compound & space group & case & theory & result \\
\hline
Mn2CoGe & F-43m, no. 216 & +1.5% axial strain along [001] at fixed cross-section & r2SCAN & lowest zone-center optical phonon frequency (negative if imaginary) 146.7 1/cm \\
RbLiCdO2 & C2/m, no. 12 & +1% equibiaxial strain in (001) & r2SCAN & lowest zone-center optical phonon frequency (negative if imaginary) 50.48 1/cm; direction-averaged optical dielectric constant 3.543; static refractive index n(0) averaged over directions 1.882 \\